BiSb₃Te₄S₂ [Pm] was studied in r2SCAN+D4 (remark: doubtful: it includes the strain energy of another functional's geometry), where its ΔHf equals -0.24 eV/atom.

AgRh₂Si [P4/mmm] was studied in r²SCAN, where its real relative permittivity (n² − k²) at 633 nm equals -4.5 and its imaginary relative permittivity (2nk) at 633 nm equals 18.

Al₃Cr₄V₂C₃ [C2/c] was studied in r²SCAN, where its C11 equals 342 GPa, its C12 equals 64.3 GPa, its C13 equals 77.1 GPa, its C22 equals 339 GPa, its C23 equals 74.3 GPa and its C33 equals 299 GPa.

Ag2HgSiS4 [I-42m] was studied in r2SCAN + spin-orbit coupling (remark: The undoped crystal's own electrons and holes change the coefficient by 10 μV/K or more up to 10¹⁹ per cm³ at 900 K, and the second set's often at heavier doping and lower temperature too. Those values hang on the gap, and on giving electrons and holes the same relaxation time. r2SCAN usually makes a gap too narrow. HSE06 gives these bands a gap of 1.53 eV), where its intrinsic a-axis conductivity normalised by the relaxation time τ at 600 K equals 0.0034 ×10¹⁸ per Ω m s, its intrinsic a-axis conductivity normalised by the relaxation time τ at 900 K equals 0.078 ×10¹⁸ per Ω m s, its undoped electrical conductivity over relaxation time along the c axis at 600 K equals 0.0016 ×10¹⁸ per Ω m s and its undoped electrical conductivity over relaxation time along the c axis at 900 K equals 0.038 ×10¹⁸ per Ω m s.

Within r²SCAN, In2Se3 [I41md] is found to have a powder d_eff of 5.29 pm/V, a d_max for E(2ω) ∥ E(ω) of 12.4 pm/V and a Miller coefficient of 0.068 pm/V.

Within r²SCAN, In₂MnBiS₆ [P1̄] is found to have a hole effective mass along a direction 12° from [111̄] of 1.5 m_e, a hole effective mass along a direction 15° from [111] of 2.2 m_e and a hole effective mass along a direction 25° from [11̄0] of 5.4 m_e.

Within r2SCAN with HSE06 band edges, H in an interstitial position in bixbyite indium(III) oxide is found to have a donor ionization energy (+/0) of 0.03 eV.

Within HSE06, antiperovskite AlGd₃C is found to have a lowest zone-center optical phonon frequency (negative if imaginary) of 71.15 cm^-1.

Within PET-OMat-S (machine-learned potential), Ga₄MoV₃Hf₄ [I4̄2m] is found to have a bulk modulus K of 142 GPa.

Within r²SCAN, SrLiO [P4/nmm] is found to have a ΔHf of -1.97 eV/atom.

Ba₂OTe [P4/nmm] (sheared by +1.5% between the [001] and [100] axes) was studied in PBEsol, where its strain energy Es equals 0.225 meV atom⁻¹ and its shear stress equals 0.155 GPa.

Within rev-vdW-DF2, Mo₂Nb₂S₇Se [P3m1] is found to have a density of states within about 0.4 eV of the Fermi energy of 0.374 states/eV per atom.

Within r²SCAN, HoTbCF₂ [P3m1] (remark: 4f levels left out) is found to have an energy above the hull (EAH) of 1 meV atom⁻¹ and a ρ of 8.52 g/cm³.

Al₅AgTe₈ [C2] was studied in r2SCAN+rVV10, where its C11 equals 63.2 GPa, its C12 equals 28.4 GPa, its C13 equals 12.6 GPa, its C22 equals 52.8 GPa, its C23 equals 28.6 GPa and its C33 equals 63.0 GPa.

Within r2SCAN+rVV10, PaY₂K₃S₆ [C2/m] is found to have an unsigned on-site spin magnetic moment (Pa, w/ SOC) of 0.95 Bohr magnetons.

A F dopant on a Se site in Ge₃TeSe₂ [P3m1] (Wyckoff position 1c at (2/3, 1/3, 0.12), chemical potential limit giving the lowest defect formation energy) was studied in r2SCAN+rVV10 with HSE06 band edges (remark: further charges may be stable), where its defect formation energy E^f for a mid-gap Fermi level equals 1.32 eV.

Within PBEsol, a (112̄0)-oriented surface of CuPt₂Co [R3̄m] (13.4 Å thin film) is found to have an E_surf of 2.28 J/m².

antiperovskite Mn4N [Pm-3m] (at 6 GPa) was studied in PBEsol (remark: without LO-TO splitting), where its highest Γ-point phonon frequency equals 681 cm^-1.

Within AFQMC on cohesion (with the RPA's size correction), Li3CaCuTe3 [R3m] is found to have a cohesive energy from auxiliary-field quantum Monte Carlo of 3.28 eV/atom and a relative correlation contribution to the cohesive energy of 34 %.

An In dopant on a Si site in Zn₂Si₂SbAs₃ [C2] was studied in the study of a defect (r2SCAN, against HSE06's band edges), where its defect formation energy (DFE) with EF at the center of the band gap, under defect-favoring growth conditions equals 0.25 eV.

Within HSE06, Cu₄AuZr [F4̄3m] is found to have a ΔHf of -0.27 eV/atom.

Within r²SCAN, IrMgSi [Pnma] is found to have a CIELAB lightness L* of 75, a redness (a*) of -2, a color parameter b* of 9 and a C* of 10.

Am₃Mg₂Sb₃O₁₄ [R3̄m] was studied in r²SCAN, where its in-plane electron effective mass m*ab equals 7.1 m_e and its c-axis electron effective mass equals 4.6 m_e.

YCa₂Se₃ [P3̄m1] was studied in r2SCAN+rVV10, where its visible light transmission (VLT) through a 10 nm film equals 93 %, its width of the hyperbolic frequency range equals 0.55 eV and its interband ε2 averaged over 800–2500 nm equals 5.2.